[PBE] orthorhombic HfTiN2 (#59): unit cell volume = 86.72 Å³, number of formula units Z = 2, volume per atom = 10.84 Å³